DFT results

| Crystal | Symmetry | Method | Result |
|---|---|---|---|
| PdAuIn₄ | P4/mmm | mBEEF | volume of the conventional unit cell 134.1 Å³; number of atoms in the cell 6; volume per atom 22.35 Å³ |
| Hf₆VAs₂ | P6̄2m | PET-MAD-S 1.6 (machine-learned potential) | volume of the conventional unit cell (9 atoms) 172.1 Å³; volume per atom 19.12 Å³ |
| GaAlO₃ | Cm | MACE-MPA-0+D3(BJ) (machine-learned potential) | volume of the conventional unit cell 201.9 Å³; number of formula units Z 4 |
| SrCaNI | P6₃mc | PET-OMat-S (machine-learned potential) | volume of the conventional unit cell (8 atoms) 202.0 Å³ |
| Hg₃Se₂Br₂ | C2/m | HSE06 | volume of the conventional unit cell 1779 Å³; number of formula units Z 8 |
| Sc₃GaO₆ | R3̄ | r²SCAN | volume of the conventional unit cell (hexagonal axes) 681.6 Å³; number of atoms in the cell 60 |
| CaZn₃ | R3̄m | r²SCAN | volume of the conventional unit cell (hexagonal axes) 658.4 Å³; number of formula units Z 9 |
| Ni₃Cu₃InBi | Pm | PBEsol | volume of the conventional unit cell (Z = 1) 109.3 Å³ |
| CeNiOs2B2 | Cmmm | r²SCAN | volume of the conventional unit cell (12 atoms) 151.9 Å³ |
| Cd3PbS4 | Cmmm | PBEsol | volume of the conventional unit cell 338.1 Å³; number of atoms in the cell 16 |
| BeIn2SiN4 | I-42m | r²SCAN | volume of the conventional unit cell (16 atoms) 186.6 Å³ |
| LiRh₃Pb₂ | P6/mmm | r²SCAN | volume of the conventional unit cell (Z = 1) 120.7 Å³ |